Computed values

1. MnAs$_{4}$S$_{7}$ in C2/m: r2SCAN+rVV10 C$_{11}$ 86.4 GPa, C$_{12}$ 37.7 GPa, C$_{13}$ 11.4 GPa, C$_{22}$ 124 GPa, C$_{23}$ 14.1 GPa, C$_{33}$ 38.4 GPa